Simulation summary

- monoclinic Ag<sub>2</sub>CO<sub>3</sub>, neutral missing Ag atom (VAg), in the silver-rich limit: r2SCAN energy of formation 0.46 eV
- thulium telluride Tm<sub>2</sub>Te<sub>3</sub> [Fddd, no. 70], neutral missing Te atom (VTe), in the tellurium-rich limit, 16e position at fractional coordinates 0.38, 0.12, 0.12: r2SCAN+rVV10 energy of formation 3.98 eV
- calcium platinum copper phosphide Ca<sub>2</sub>Pt<sub>7</sub>CuP<sub>3</sub> [I-4m2, no. 119], neutral missing Pt atom (VPt) (site 3 of 4), 26-site supercell, all Δμ = 0 relative to the elemental phases: r2SCAN+SOC (remark: doubtful: it includes the strain energy of another functional's geometry) energy of formation 1.26 eV
- palladium copper selenide Pd<sub>5</sub>CuSe<sub>8</sub> [I-4m2, no. 119], neutral missing Se atom (VSe) (next to 1 Cu and 3 Pd), 28-site supercell, all Δμ = 0 relative to the elemental phases: HSE06 (remark: doubtful: it includes the strain energy of another functional's geometry) energy of formation 0.83 eV
- Ca3Au8Sn3 [P-1], neutral Au-on-Sn antisite (8-fold site), 28-atom cell, from the pure elements: LDA (remark: doubtful: it includes the strain energy of another functional's geometry) energy of formation 0.52 eV
- Ta2MoAlN2 [P21/m], neutral N vacancy (next to 1 Mo and 5 Ta), 24-atom cell, from the pure elements: HSE06 (remark: doubtful: it includes the strain energy of another functional's geometry) energy of formation 2.45 eV
- titanium indium oxide Ti<sub>3</sub>InO [Cmcm, no. 63], neutral missing In atom (VIn), 30-site supercell, all Δμ = 0 relative to the elemental phases: r2SCAN energy of formation 2.57 eV
- Sr<sub>2</sub>CdTeO<sub>6</sub> [C2/m, no. 12], neutral missing O atom (VO) (4-fold site), 30-site supercell, all Δμ = 0 relative to the elemental phases: MACE-MPA-0+D3(BJ) (machine-learned potential) energy of formation 3.00 eV